Simulation summary

According to r2SCAN+rVV10, the (1 0 0) orthorhombic LaGaOSe2 surface in Pca2_1 (remark: about 1.1 eV more on a face of like energy) has an E_vac − E_VBM (semilocal DFT) of 4.89 eV and a surface electron affinity (semilocal DFT) of 2.96 eV.